Task: estimate the GFN1-xTB (tight binding) result for 3C-SiC (space group F-43m) ([110] axis strained uniaxially by -1%).
Answer: computed E_g^dir 3.782 eV
As measured, unstrained SiC (3C, F-43m) has a smallest direct gap of 6.0 eV (298 K).